Calculated properties

Bi2AlNd (space group P6/mmm, hexagonal) by r²SCAN+rVV10 (remark: 4f moments left out) => total magnetic moment per formula unit 0.00 μB
MgNi2Fe3SbP6O24 (space group P1, triclinic) by r²SCAN+U => magnetic moment 1.00 μB/formula unit
BiNbTi2 (space group Ama2, orthorhombic) by DFT-r2SCAN => total magnetic moment per formula unit 1.67 μB
Co2NiLiF8 (space group Cmmm, orthorhombic) by r²SCAN+U => total magnetic moment 5.00 μB/formula unit
KAsTeO6 (space group P-31c, trigonal) by DFT-r2SCAN => total spin moment 0.00 μB per formula unit
TaY2O5 (space group C2/m, monoclinic) by DFT-r2SCAN => total magnetic moment 0.00 μB/formula unit
chromium germanium carbide MAX phase by DFT-PBE (remark: in its own antiferromagnetic order) => total magnetic moment 0.00 μB per formula unit
AlTm2O4Br (space group Cmcm, orthorhombic) by DFT-PBE (remark: 4f moments left out) => total magnetic moment 0.00 μB per formula unit
CuAg24Ca7F48 (space group Cmm2, orthorhombic) by DFT-r2SCAN (remark: the magnetic order is undecided) => magnetic moment 7.00 μB/formula unit
VTiBr6 (space group P-31m, trigonal) by r²SCAN+U+rVV10 => magnetic moment 0.00 μB/formula unit
C18H12MnN2O4 (space group P-1, triclinic) by r²SCAN+rVV10 => total magnetic moment per formula unit 0.00 Bohr magnetons
Ir5FeHf2B2 (space group P4/mbm, tetragonal) by DFT-PBE => magnetic moment 3.57 μB per formula unit
ZrYO3 (space group C2, monoclinic) by DFT-r2SCAN => net magnetic moment 0.00 μB/formula unit
Zn3MgCs2F12 (space group R-3m, rhombohedral) by DFT-r2SCAN => total spin moment 2.00 μB per formula unit
PaCu2RbS4 (space group Cmcm, orthorhombic) by DFT-r2SCAN => net magnetic moment 0.00 μB per formula unit
SiI2 (silicon diiodide) (space group P-1, triclinic) by r²SCAN+rVV10 => net magnetic moment 0.00 μB per formula unit
ULi2Se3 (space group C2/m, monoclinic) by DFT-PBEsol => total spin moment 2.00 μB/formula unit
α-manganese sulfate by optB86b-vdW (remark: other calculations of this phase find no net moment) => magnetic moment 5.00 μB per formula unit
cubic LaAlO3 (space group Pm-3m) by DFT-HSE06 => total spin moment 0.00 μB/formula unit
ErUC2 (space group R-3m) by DFT-r2SCAN (remark: 4f moments left out) => total spin moment 0.00 μB/formula unit
Nb3SnS6 (space group P-3m1, trigonal) by DFT-r2SCAN => total spin moment 0.00 μB/formula unit
IrEuSb (space group Pnma, orthorhombic) by DFT-r2SCAN => net magnetic moment 0.00 μB per formula unit
BeGeN2 (space group P-4m2, tetragonal) by DFT-r2SCAN => magnetic moment 0.00 μB per formula unit
orthorhombic iron ditelluride by vdW-DF-cx => total magnetic moment 0.00 μB/formula unit